DFT results

NbW3Te8 [Pm] by PBE+D3(BJ) => conventional cell volume 295.3 Å³, number of formula units Z 1
barium acetylide (BaC2) [P6/mmm] by PBE+D3 => conventional cell volume 37.56 Å³, number of formula units Z 1, volume per atom 12.52 Å³
Lu2NiZnO6 [C2/m] by vdW-DF-cx => conventional cell volume (Z = 2) 212.2 Å³
InGaP2 [P3m1] by PET-OMat-S+D3(BJ) (machine-learned potential) => conventional cell volume 182.8 Å³, number of formula units Z 2
Sr2Zn4GeSi3 [P-4m2] by PBEsol => conventional cell volume 189.4 Å³, number of formula units Z 1
CoSbSe [Pmn21] by r2SCAN+D3 => conventional cell volume (12 atoms) 219.1 Å³
BaMg6Cd2 [P4/mmm] by r²SCAN => conventional cell volume (9 atoms) 236.3 Å³, volume per atom 26.26 Å³
LaPtAs [P6_3/mmc] by r2SCAN+rVV10 => conventional cell volume (12 atoms) 266.9 Å³
rhombohedral arsenic(III) iodide [R-3] by r2SCAN+D4 => conventional cell volume (hexagonal axes, 24 atoms) 964.8 Å³
TaRuGe [Pnma] by r²SCAN => conventional cell volume 183.7 Å³, number of formula units Z 4
marcasite-type FeSe2 [Pnnm] by PET-OMAD-S (machine-learned potential) => conventional cell volume 95.31 Å³, number of formula units Z 2
Sn3Si2 [I41/amd] by GFN1-xTB (tight binding) => conventional cell volume (20 atoms) 566.6 Å³
Na3CuHg2Ge2S8 [C2] by HSE06 => conventional cell volume (32 atoms) 760.1 Å³
Ba2ScCAs [P-6m2] by PBE => conventional cell volume 152.1 Å³, number of atoms in the cell 5
MoSi2-type OsAl2 by r2SCAN-L => conventional cell volume (Z = 2) 83.04 Å³, volume per atom 13.84 Å³
α-gallium germanium telluride by PBE+D3(BJ) => conventional cell volume (hexagonal axes) 496.4 Å³, number of formula units Z 6
ordered Zr0.5Ti0.5O2 [I-4m2] by PBEsol => conventional cell volume (12 atoms) 152.8 Å³, volume per atom 12.73 Å³
CuAl5Se8 [F-43m] by optB88-vdW => conventional cell volume 1212 Å³, number of formula units Z 4, volume per atom 21.64 Å³
MgNiMnO4 [Imma] by r2SCAN+U => conventional cell volume 287.0 Å³, number of formula units Z 4
Sr2HfSnO6 [P4/m] by LDA => conventional cell volume 131.1 Å³, number of formula units Z 1
Pb2GeTe2Se [C2/c] by PET-OMAD-S (machine-learned potential) => conventional cell volume 699.2 Å³, number of formula units Z 4, volume per atom 29.13 Å³
Zr3Sn [Pm-3m] by r²SCAN => conventional cell volume (Z = 1) 89.21 Å³, volume per atom 22.30 Å³
Sr3MoO6 [C2/m] by r²SCAN => conventional cell volume (20 atoms) 297.6 Å³
TaRuCoAl [P4mm] by r²SCAN => conventional cell volume 55.16 Å³, number of atoms in the cell 4